Calculated properties

Compound & Symmetry & Case & Method & Remark & Result & measured \\
\hline
Ag1 Cl4 Se1 & C2/c, no. 15 & - & HSE06 & - & largest absolute integrated magnetization in any Se atomic sphere 0.33 μB & - \\
Gd1 Ge1 O6 Sb1 & P312, no. 149 & - & r²SCAN & - & Gd 5d electron count per atom (filled states) 1.0; Gd 5d-band center vs. VBM (occupied states) -2.51 eV; Gd 4f electron count per atom (filled states) 7.1; Gd 4f-band center vs. VBM (occupied states) -2.18 eV; Ge 4s electron count per atom (filled states) 0.6; Ge 4s-band center vs. VBM (occupied states) -6.95 eV & - \\
Cu3 Sn1 & I4/mmm, no. 139 & - & r²SCAN & - & calculated energy band gap 0.00 eV & Cu3 Sn1 (phase not stated): band gap 0 eV (a metal, no gap) \\
Au12 Mg3 Sc1 & P4/mmm, no. 123 & - & r²SCAN & - & DOS(E$_F$) (with SOC) 0.36 per eV per atom & - \\
Ca4PdAg2 & R-3m & - & r²SCAN & - & E$_{form}$ -0.34 eV atom⁻¹ & - \\
Cd1 H5 Rb3 & I4/mcm, no. 140 & +2.4% biaxial (001) strain at constant perpendicular cell length & r²SCAN & - & static k value 9.6 & - \\
Sc6Mn2Ag & Immm & - & r²SCAN & - & J$_s$ 0.19 T; spin polarization at E$_F$ -8 % & - \\
As2 Sc3 & Pnma, no. 62 & - & r²SCAN & - & ρ (I ∥ a) at room temperature 220 uOhm cm; b-axis resistivity at room temperature 44 uOhm cm; resistivity ρ$_c$ at room temperature 150 uOhm cm & - \\
NbBO4 & I41/amd & - & r²SCAN & - & electron effective mass 4.74 m0 & - \\
Ca2 Ni2 Rh1 & Immm, no. 71 & - & PET-OMat-S (machine-learned potential) & - & lowest zone-centre optic mode frequency (negative when imaginary) 117.7 cm-1 & - \\
Cu1 W1 & P$\bar{1}$, no. 2 & - & r²SCAN & - & ρ$_{calc}$ 14.88 g/cm3; energy above the lowest-energy combination of other phases 54 meV per atom; E$_{coh}$ 5.88 eV atom⁻¹; density of states at the Fermi level 0.34 per eV per atom & - \\
Cs3 I8 K4 Rb1 & R$\bar{3}$m, no. 166 & - & r²SCAN+rVV10 & - & calculated E$_g$^SOC 4.11 eV & - \\
Rh4 Ti1 Zn2 Zr1 & P4/mmm, no. 123 & - & r²SCAN & - & ρλ along the worst axis 43.3 ×10⁻¹⁶ Ω m² & - \\
Ag1 Ga1 O4 Si1 & I$\bar{4}$, no. 82 & - & r²SCAN & - & ab-plane hole mass 4.2 m0; hole effective mass along the c axis 8.7 m0 & - \\
Mo2(BO3)F3 & R32 & - & r²SCAN & - & cell volume per atom 11.2 Å³ per atom & - \\
Br2 O2 Pb2 Zn1 & C2/m, no. 12 & - & r²SCAN+rVV10 & - & electron effective mass 0.41 m0 & - \\
S4 Se2 Ti3 & C2/m, no. 12 & - & HSE03 & doubtful & calculated energy band gap 0.20 eV & - \\
Cd2ZnS3 & Imm2 & (100) surface & r²SCAN+rVV10 & - & CBM depth below vacuum (semi-local functional) 4.44 eV; surface semilocal IP 6.24 eV & - \\
CaCu2(P2O7)2 & P-1 & - & r²SCAN & - & electron effective mass at 2° from the b axis 4.1 m0; electron effective mass along an axis tilted 4 degrees from [101] 21 m0 & - \\
Ca2 Ni2 Zn15 & R$\bar{3}$m, no. 166 & - & r²SCAN & - & Ni NQCC (absolute value) 5.66 MHz; highest NQR transition frequency for Ni 2.83 MHz & - \\
C$_6$H$_4$AgNO$_2$ & P2$_1$/c, no. 14 & - & r²SCAN+rVV10 & - & Ag 4d electron count per atom (filled states) 9.9; Ag 4d-band center vs. VBM (occupied states) -1.76 eV; C 2p electron count per atom (filled states) 2.7; C 2p-band center vs. VBM (occupied states) -5.62 eV; O 2p electron count per atom (filled states) 4.7; O 2p-band center vs. VBM (occupied states) -3.37 eV & - \\
Am1 In1 Ir1 & P$\bar{6}$2m, no. 189 & - & r²SCAN & - & E$_{form}$ -0.59 eV atom⁻¹ & - \\
Mg2 Na3 Np1 Se6 & C2/m, no. 12 & - & r²SCAN & - & main component V$_{zz}$ of the EFG tensor at Mg 0.025 ×10²¹ V/m²; EFG asymmetry parameter η at the Mg site 0.43; Mg NQCC (absolute value) 0.121 MHz; highest NQR transition frequency for Mg 0.035 MHz & - \\
a-Ge$_{22}$Sb$_{22}$Se$_{34}$Te$_{22}$ & - & - & r²SCAN+rVV10 & a learned potential made the glass; this method failed its lab check; its conductivities tend to be low & Allen–Feldman (AF) thermal conductivity at room temperature 0.155 W/m-K; D$_{th}$ at room temperature 0.120 mm²/s & - \\